CrCo2Ir in Ama2
functional: r2SCAN
average Bader charge of Cr: 0.89 e
average Bader charge of Co: 0.02 e
average Bader charge of Ir: -0.92 e

Cs2Bi2Ga2O7 in P-3m1
functional: r2SCAN
average Bader charge of Cs: 0.87 e
average Bader charge of Bi: 1.72 e
average Bader charge of Ga: 1.94 e
average Bader charge of O: -1.29 e

HfZrFeCo in F-43m
functional: r2SCAN
average Bader charge of Hf: 1.27 e
average Bader charge of Zr: 1.35 e
average Bader charge of Fe: -1.32 e
average Bader charge of Co: -1.30 e

Si2Te3 in P-31m
functional: r²SCAN+rVV10
average Bader charge of Si: 0.60 e
average Bader charge of Te: -0.40 e

Sc3Co2Ga7 in P2/m
functional: r2SCAN
average Bader charge of Sc: 1.55 e
average Bader charge of Co: -0.83 e
average Bader charge of Ga: -0.43 e

Ca3SiO in Imma
functional: r2SCAN
average Bader charge of Ca: 1.37 e
average Bader charge of Si: -2.55 e
average Bader charge of O: -1.55 e

ZnCoF4 in C2/c
functional: r²SCAN+U
average Bader charge of Zn: 1.53 e
average Bader charge of Co: 1.57 e
average Bader charge of F: -0.77 e

Rb2Na3InO4 in Pnnm
functional: r2SCAN
average Bader charge of Rb: 0.80 e
average Bader charge of Na: 0.84 e
average Bader charge of In: 1.65 e
average Bader charge of O: -1.45 e